DFT results

| crystal | space group | functional | result |
|---|---|---|---|
| Ga₂Si₂O₇ | C2/m | r2SCAN | unit cell volume 228.6 Å³; number of atoms in the cell 22 |
| Be₂Cd₃SSe₄ | I4̄m2 | PET-MAD-S 1.6 (machine-learned potential) | unit cell volume 458.7 Å³; number of formula units Z 2 |
| Hf₂SnAs₃ | P4̄m2 | SCAN | unit cell volume 118.4 Å³; number of atoms in the cell 6 |
| BaIr₂Si₂ | I4/mmm | r2SCAN | unit cell volume (10 atoms) 205.2 Å³ |
| ZrRuFeSn | F4̄3m | r2SCAN+rVV10 | unit cell volume 251.8 Å³; number of formula units Z 4; volume per atom 15.73 Å³ |
| Rb₂CuCoF₆ | C2/m | PBE+U | unit cell volume 304.8 Å³; number of atoms in the cell 20 |
| Fe₂Co₂Ni | R3̄m | r2SCAN | unit cell volume (hexagonal axes) 169.9 Å³; number of formula units Z 3; volume per atom 11.33 Å³ |
| Cs₂NaSbF₆ | Fm3̄m | HSE06 | unit cell volume (Z = 4) 767.1 Å³ |
| Gd₇Cu₁₆TaO₃₂ | C2 | r2SCAN+U | unit cell volume (112 atoms) 1229 Å³ |
| L12 PtCu₃ | - | PBE+D3 | unit cell volume 49.48 Å³; number of atoms in the cell 4 |
| trigonal Te | P3121 | PBE | unit cell volume (3 atoms) 105.0 Å³; volume per atom 35.00 Å³ |
| strontium sulphate (SrSO₄) | I4₁/a | r2SCAN | unit cell volume (24 atoms) 306.5 Å³ |
| Rh3Zn2Sb | P-3m1 | r2SCAN+SOC | unit cell volume 87.08 Å³; number of atoms in the cell 6; volume per atom 14.51 Å³ |
| Hf₂ZrO₅S | P2₁/c | r2SCAN+rVV10 | unit cell volume 439.9 Å³; number of formula units Z 4 |
| trimanganese silicide (Mn₃Si) | Fm3̄m | PET-OMat-S (machine-learned potential) | unit cell volume 177.4 Å³; number of formula units Z 4; volume per atom 11.09 Å³ |
| KAg₃P | P6₃/mmc | r2SCAN | unit cell volume (Z = 2) 230.1 Å³; volume per atom 23.01 Å³ |
| BaNi₂Ge | Pmmn | r2SCAN | unit cell volume 164.0 Å³; number of atoms in the cell 8 |
| NdCuIn3 | I4mm | HSE06 | unit cell volume (Z = 2) 234.2 Å³ |
| post-perovskite magnesium metagermanate | - | r2SCAN | unit cell volume (Z = 4) 181.8 Å³ |
| ordered In₀.₅GaAl₀.₅NSb | Pm | HISS | unit cell volume 159.8 Å³; number of atoms in the cell 8 |
| Mn₃Cu₅ | Cmmm | r2SCAN | unit cell volume 201.4 Å³; number of formula units Z 2 |
| ordered Hf₀.₅Ti₀.₅NBr | Pmm2 | MACE-MPA-0+D3(BJ) (machine-learned potential) | unit cell volume (6 atoms) 116.0 Å³; volume per atom 19.33 Å³ |
| Ba₅PtTl₂ | Fmmm | r2SCAN | unit cell volume (Z = 8) 2636 Å³ |
| C6H6N4O2 | P-1 | r2SCAN+D3(BJ) | unit cell volume 323.2 Å³; number of formula units Z 2; volume per atom 8.978 Å³ |